* C13Sb2H2Br6(012) slab (space group P-1, no. 2): r2SCAN+rVV10 surface energy 0.14 J/m2
* Y3C2(11-20) slab (space group R-3m, no. 166), 3.6 Å thin film: SevenNet-l3i5 (machine-learned potential) surface energy 1.17 J/m2
* Rh4ZnAl3(310) slab (space group Im-3m, no. 229): DFT (r2SCAN) surface energy 2.54 J/m2
* Mg2Ge2As3P(31-1) slab (space group C2, no. 5): r2SCAN+rVV10 (remark: may be polar) surface energy 0.90 J/m2
* Mg3In2Ga(010) slab (space group Cmmm, no. 65), 13.6 Å thin film: SevenNet-l3i5 (machine-learned potential) surface energy 0.46 J/m2
* Zr2MoIn(001) slab (space group P4/mmm, no. 123): DFT (r2SCAN) surface energy 1.47 J/m2
* WMoO6(010) slab (space group Amm2, no. 38): DFT (r2SCAN) surface energy 0.63 J/m2
* Y3RhPd2InSn2 (space group Amm2), (110) surface, 3.6 Å film: SevenNet-0 (machine-learned potential) surface energy 1.06 J/m2
* hafnium nitride(10-10) slab (space group P63/mmc, no. 194), 8.1 Å thin film: PET-OMat-S (machine-learned potential) surface energy 1.53 J/m2
* Mg2Zn3Se2Te3 (space group R3m), (11-20) surface, 8.5 Å film: r2SCAN+D3(BJ)-ATM (remark: doubtful: it includes the strain energy of another functional's geometry) surface energy 0.42 J/m2
* Dy2Cu12Ga5(02-21) slab (space group R-3m, no. 166): DFT (r2SCAN) surface energy 1.41 J/m2
* FeCo2Pt3Ni2(110) slab (space group P4mm, no. 99), 5.7 Å thin film: DFT (r2SCAN) surface energy 2.22 J/m2
* HfCoCuSn(210) slab (space group F-43m, no. 216): DFT (r2SCAN) surface energy 1.65 J/m2
* Ca11Al14O32(021) slab (space group C2, no. 5): DFT (r2SCAN) surface energy 1.21 J/m2
* Sc4PdPt2(0001) slab (space group R-3m, no. 166), terminated by Sc over Pt: DFT (r2SCAN) surface energy 1.09 J/m2
* C6H4O4N2·H2O(10-2) slab (space group P-1, no. 2): r2SCAN+rVV10 surface energy 0.15 J/m2
* Cd2Ge2AsP3(310) slab (space group C2, no. 5): DFT (r2SCAN) (remark: may be polar) surface energy 0.77 J/m2
* HfZrCu(001) slab (space group I4mm, no. 107): DFT (r2SCAN) surface energy 1.74 J/m2
* Cu2HgSnSe2S2(001) slab (space group C2, no. 5): DFT (r2SCAN) surface energy 0.38 J/m2
* Sc5SbS4 (space group Immm), (010) surface, ending in Sc5SbS4 over Sc5SbS4: DFT (r2SCAN) surface energy 0.52 J/m2
* CoPd (space group P-3m1), (10-10) surface, 6.8 Å film: DFT (r2SCAN) surface energy 1.81 J/m2
* Ni3W4S8Br6 (space group P312), (10-13) surface: r2SCAN+rVV10 (remark: may be polar) surface energy 0.71 J/m2
* Zr5In3Si(11-22) slab (space group P63/mcm, no. 193): r2SCAN+rVV10 surface energy 1.84 J/m2
* CaIr2GaSi(100) slab (space group P4/nmm, no. 129), 8.2 Å thin film: hybrid DFT (HSE06) (remark: doubtful: it includes the strain energy of another functional's geometry) surface energy 1.61 J/m2